First-principles data

Compound & Symmetry & Theory & Cell volume per atom [Å^3/atom] \\
\hline
Y2TaCo2 & Immm & PBEsol & 18.6 \\